First-principles data

formula & space group & theory & remark & result \\
\hline
amorphous Fe71P18Mo6B5 & - & r²SCAN & a learned potential made the glass & vibrational entropy at 300 K 3.31 k_B per atom; zero-point energy 42.1 meV/atom \\
Ru3FeCa2Si2P2 & No. 5 & PBEsol+DMFT & - & electronic heat capacity coefficient γ 16.42 mJ/(mol K²) \\